Simulation summary

Se10I2 (C2) by r2SCAN+rVV10 => lattice energy 242.6 kJ/mol